With r2SCAN, we obtain for ZrCoRu<sub>2</sub>B (space group P4/mmm, No. 123) a color coordinate L* of 76, a CIELAB a* of 0.00, a CIE b* of -5 and a C* (CIELAB color) of 5.
With r2SCAN, we obtain for Ta<sub>4</sub>CuGe (space group P4/mcc, No. 124) a color coordinate L* of 78, a CIELAB a* of -2, a CIE b* of 1 and a C* (CIELAB color) of 2.
With r2SCAN, we obtain for YSc<sub>2</sub>Rh (space group Immm, No. 71) a color coordinate L* of 76, a CIELAB a* of 0.00, a CIE b* of 6 and a C* (CIELAB color) of 6.
Calculations on MnRuSi<sub>2</sub> (space group Pmma, No. 51) with r2SCAN yield a color coordinate L* of 72, a CIELAB a* of 1, a CIE b* of -2 and a C* (CIELAB color) of 2.
Calculations on ThSb2 (space group P4/nmm) with r2SCAN+rVV10 yield a color coordinate L* of 73, a CIELAB a* of 0.00, a CIE b* of -5 and a C* (CIELAB color) of 5.
With r2SCAN, we obtain for Mn<sub>2</sub>NbGa (space group P4/mmm, No. 123) a color coordinate L* of 77, a CIELAB a* of 2, a CIE b* of -1 and a C* (CIELAB color) of 2.
With r2SCAN, we obtain for MgHfPd<sub>2</sub>Bi<sub>2</sub> (space group I-42d, No. 122) a color coordinate L* of 75, a CIELAB a* of 0.00, a CIE b* of 0.00 and a C* (CIELAB color) of 1.
Calculations on Mg5ZnSn4 (space group P4/mmm) with r2SCAN yield a color coordinate L* of 91, a CIELAB a* of 8, a CIE b* of 4 and a C* (CIELAB color) of 8.
With r2SCAN, we obtain for Zr5AgIn3 (space group P63/mcm) a color coordinate L* of 74, a CIELAB a* of 5, a CIE b* of 3 and a C* (CIELAB color) of 6.
With r2SCAN, we obtain for BaNi<sub>5</sub>InP<sub>2</sub> (space group P4/mmm, No. 123) a color coordinate L* of 76, a CIELAB a* of -1, a CIE b* of 7 and a C* (CIELAB color) of 7.
Calculations on SrCaInN (space group Cmcm, No. 63) with r2SCAN yield a color coordinate L* of 68, a CIELAB a* of -1, a CIE b* of -2 and a C* (CIELAB color) of 2.
Calculations on Sn<sub>3</sub>As<sub>2</sub>Te<sub>6</sub> (space group P-3, No. 147) with r2SCAN+rVV10 yield a color coordinate L* of 77, a CIELAB a* of -1, a CIE b* of -3 and a C* (CIELAB color) of 3.
With r2SCAN, we obtain for CoPd<sub>5</sub>As (space group P4/mmm, No. 123) a color coordinate L* of 82, a CIELAB a* of -1, a CIE b* of 1 and a C* (CIELAB color) of 1.
With r2SCAN, we obtain for YPd2Ga (space group R-3m) a color coordinate L* of 76, a CIELAB a* of 3, a CIE b* of 11 and a C* (CIELAB color) of 11.
With r2SCAN, we obtain for HfNb<sub>4</sub>Ir<sub>5</sub> (space group P4/mmm, No. 123) a color coordinate L* of 79, a CIELAB a* of -2, a CIE b* of -4 and a C* (CIELAB color) of 4.
With r2SCAN, we obtain for SrZn<sub>2</sub>AlSn (space group I4mm, No. 107) a color coordinate L* of 79, a CIELAB a* of -2, a CIE b* of 1 and a C* (CIELAB color) of 2.
With r2SCAN+rVV10, we obtain for Bi<sub>4</sub>As<sub>3</sub>Se (space group Pm, No. 6) a color coordinate L* of 90, a CIELAB a* of 0.00, a CIE b* of -2 and a C* (CIELAB color) of 2.
With r2SCAN, we obtain for Li<sub>3</sub>Ag<sub>2</sub>Ge<sub>3</sub> (space group Pn-3m, No. 224) a color coordinate L* of 90, a CIELAB a* of -1, a CIE b* of 4 and a C* (CIELAB color) of 4.
With r2SCAN, we obtain for ScMgZn<sub>2</sub> (space group Fm-3m, No. 225) a color coordinate L* of 72, a CIELAB a* of 7, a CIE b* of -1 and a C* (CIELAB color) of 7.
With r2SCAN, we obtain for Y<sub>3</sub>ScAs<sub>4</sub> (space group Cmmm, No. 65) a color coordinate L* of 68, a CIELAB a* of 0.00, a CIE b* of 1 and a C* (CIELAB color) of 1.
With r2SCAN, we obtain for AgTaSe<sub>3</sub> (space group Cmcm, No. 63) a color coordinate L* of 69, a CIELAB a* of 1, a CIE b* of -3 and a C* (CIELAB color) of 3.
With r2SCAN, we obtain for PdAu2 (space group C2/m) a color coordinate L* of 80, a CIELAB a* of 1, a CIE b* of 4 and a C* (CIELAB color) of 4.
Calculations on Fe2IrGa (space group F-43m) with r2SCAN yield a color coordinate L* of 81, a CIELAB a* of -3, a CIE b* of 16 and a C* (CIELAB color) of 16.
Calculations on AgSn<sub>2</sub>GeSe<sub>4</sub> (space group P2/m, No. 10) with r2SCAN yield a color coordinate L* of 79, a CIELAB a* of -1, a CIE b* of 3 and a C* (CIELAB color) of 3.
Calculations on BaMg4Au2 (space group P42/mnm) with r2SCAN yield a color coordinate L* of 88, a CIELAB a* of -2, a CIE b* of 2 and a C* (CIELAB color) of 3.
Calculations on BaAu<sub>6</sub>Al (space group R-3m, No. 166) with r2SCAN yield a color coordinate L* of 83, a CIELAB a* of -1, a CIE b* of 6 and a C* (CIELAB color) of 6.
With r2SCAN, we obtain for Sc<sub>2</sub>Ge (space group Pnma, No. 62) a color coordinate L* of 75, a CIELAB a* of -2, a CIE b* of 3 and a C* (CIELAB color) of 3.
Calculations on Y<sub>2</sub>PdPt<sub>4</sub>Al<sub>3</sub> (space group P-4m2, No. 115) with r2SCAN yield a color coordinate L* of 78, a CIELAB a* of 1, a CIE b* of 7 and a C* (CIELAB color) of 7.
Calculations on Pt<sub>3</sub>AuB (space group C2/m, No. 12) with r2SCAN yield a color coordinate L* of 81, a CIELAB a* of 1, a CIE b* of 11 and a C* (CIELAB color) of 11.
Calculations on SrCu5In (space group I-4m2) with r2SCAN yield a color coordinate L* of 83, a CIELAB a* of 6, a CIE b* of 12 and a C* (CIELAB color) of 13.
Calculations on LaRh<sub>2</sub>Sn (space group Pmmn, No. 59) with r2SCAN yield a color coordinate L* of 77, a CIELAB a* of 2, a CIE b* of 2 and a C* (CIELAB color) of 3.
Calculations on YIr (space group Pnma, No. 62) with r2SCAN yield a color coordinate L* of 80, a CIELAB a* of 1, a CIE b* of 0.00 and a C* (CIELAB color) of 1.